DFT results

Formula; Space group; System; lab value; Theory; Result
SrZrPd2Sb2; P-3m1, trigonal; 121Sb nuclear gamma resonance (NGR) spectrum; -; r2SCAN; "isomer shift against InSb (Sb) 1.71 mm/s; quadrupole coupling (Sb) 1.77 mm/s; field gradient Vzz (Sb) -4.03 ×10²¹ V/m²; field gradient's asymmetry (Sb) 0.00"
V3Mo2Cr; Cmmm, orthorhombic; -; -; r2SCAN; states at the Fermi level 0.80 per eV per atom
ZnSn(Sb0.75As0.25)2; I-42d, tetragonal; random solid solution; -; HSE06; calculated band gap 0.43 eV
C6H4MoN6O8Zn2; I-42m, tetragonal; -; -; r2SCAN+rVV10 and r2SCAN; "strongest infrared line 913 cm-1; strongest infrared line's intensity 2043 km/mol; total infrared intensity 8276 km/mol; highest polar longitudinal frequency 3244 cm-1"
Ba3(CN2)2; Immm; -; -; r2SCAN; "plasmonic quality −ε1/ε2 at 633 nm 0.22; sunlight absorbed by an opaque piece 61 %; daylight through a 10 nm film 65 %; width of hyperbolic range 0.41 eV; mean interband ε2 from 800 to 2500 nm 12"
Sr2MnTiO6; P4/mmm, tetragonal; -; -; r2SCAN+U; largest spin moment within a sphere 2.53 μB
ZrTiVSe6; Cm, monoclinic; -; -; r2SCAN+D3(BJ); net magnetic moment 0.14 μB/atom
SrBr2; Pnma, orthorhombic; -; SrBr2 (P4/n): cohesive energy 263.6 kcal/mol, density 4.21 g/cm³; r2SCAN+rVV10; "energy above hull 12 meV/atom; cohesive energy 4.05 eV/atom; density 4.02 g/cm³"